First-principles data

HgTlZn₁₀ in I4₁/amd, (210) face by r2SCAN meta-GGA -> surface energy σ 0.58 J/m²
N₂Nb₂Zr in P6₃/mmc, (101̄1) face by r2SCAN meta-GGA -> surface energy σ 2.28 J/m²
P₂PrPt₈ in C2/m, (001) face by r2SCAN meta-GGA -> surface energy σ 1.17 J/m²
NaLiTlSb in P4/nmm, (001) surface by r2SCAN meta-GGA -> surface energy σ 0.40 J/m²